First-principles data

At the DFT-r2SCAN level, Y₂SbTe (R3̄m) shows a difference in %R between polarizations (λ = 800 nm) of 1 points.